Computed values

optB88-vdW gives SrFe2C2 (space group No. 139) a volume of the unit cell of 128.2 Å³ and a number of atoms in the cell of 10. r2SCAN meta-GGA gives ScGaHfO5 (space group P2/m) a volume of the unit cell of 815.4 Å³ and a number of atoms in the cell of 64.